Computed values

B6As (10-11) deposited on NbRuSb (110)
functional: r2SCAN+rVV10 with HSE06 band edges
band offset VBM(B6As) − VBM(NbRuSb): -1.13 eV
band offset CBM(B6As) − CBM(NbRuSb): 1.27 eV

AgI (110) deposited on AgCd2GaS4 (100)
functional: r2SCAN+rVV10 with HSE06 band edges
band offset VBM(AgI) − VBM(AgCd2GaS4): 0.73 eV
band offset CBM(AgI) − CBM(AgCd2GaS4): 0.78 eV

NaMgAs (001) deposited on InGaSb2 (100) [zincblende (110)], coincidence cell 2
functional: r2SCAN+rVV10 with HSE06 band edges
band offset VBM(NaMgAs) − VBM(InGaSb2): -0.652 eV
band offset CBM(NaMgAs) − CBM(InGaSb2): 0.991 eV

Cmc21 Bi2GeO5(110) on Fd-3m Si(100), fit 2
functional: r2SCAN+rVV10 with HSE06 band edges
band offset VBM(Bi2GeO5) − VBM(Si): -2.15 eV
band offset CBM(Bi2GeO5) − CBM(Si): 0.267 eV